ordered Mg0.25Cd0.75S in R3m, -3% (10-10) biaxial strain by HSE06 → lowest optical phonon at the zone centre (negative if imaginary) 32.64 cm⁻¹
CuTlTe2 in I-42d, -1.5% biaxial strain in the (001) plane, other dimensions held by r2SCAN → lowest optical phonon at the zone centre (negative if imaginary) 35.69 cm⁻¹